When AgSrBa₂ (No. 123) is calculated with WC, the unit cell volume (4 atoms) is 174.1 Å³ and the volume per atom is 43.54 Å³.
When Hf₂Ca₃Se₇ (No. 139) is calculated with HSE06, the volume of the unit cell (24 atoms) is 655.3 Å³.
We ran HSE06 on PdW8O23 (P1) and found that its unit cell volume is 449.0 Å³ and its number of atoms in the cell is 32.
When CdMgSe₂ (No. 115) is calculated with LDA, the unit-cell volume is 107.4 Å³ and the number of formula units Z is 1.
We ran r2SCAN on TiZr₃Ge₄Si₄ (No. 21) and found that its volume of the conventional unit cell is 402.0 Å³, its number of formula units Z is 2 and its volume per atom is 16.75 Å³.
We ran PBEsol on K4Ca4AsP3 (P-1) and found that its volume of the unit cell is 743.4 Å³, its number of atoms in the cell is 24 and its volume per atom is 30.98 Å³.
When CuZr2O5 (P21/c) is calculated with r2SCAN, the cell volume V is 730.9 Å³ and the number of formula units Z is 8.
We ran r2SCAN on HfAcF₇ (No. 146) and found that its cell volume V (hexagonal axes, 27 atoms) is 351.5 Å³ and its volume per atom is 13.02 Å³.
When HgZnSeTe (No. 160) is calculated with MACE-MPA-0 (machine-learned potential), the unit cell volume (hexagonal axes) is 362.8 Å³, the number of atoms in the cell is 12 and the volume per atom is 30.23 Å³.
When V₂Ti₂C₃ (No. 12) is calculated with r2SCAN, the unit cell volume is 150.9 Å³ and the number of atoms in the cell is 14.
We ran r2SCAN on Al3BC (P63mc) and found that its unit cell volume is 242.8 Å³ and its number of formula units Z is 4.
When RbCuTiTe3 (Pnna) is calculated with r2SCANh, the unit cell volume (24 atoms) is 821.0 Å³.
We ran MACE-MPA-0 (machine-learned potential) on ZrVMoN3 (I4mm) and found that its volume of the unit cell (12 atoms) is 129.2 Å³.
We ran HSEsol on ZnSmAsO (No. 166) and found that its volume of the conventional unit cell (hexagonal axes) is 425.8 Å³ and its number of atoms in the cell is 24.
We ran PBEsol on Zr2Nb2CO3 (Cmmm) and found that its conventional cell volume (16 atoms) is 183.1 Å³.
When GaAuSe₂ (No. 122) is calculated with PET-MAD-S 1.6 (machine-learned potential), the conventional cell volume is 389.2 Å³ and the number of formula units Z is 4.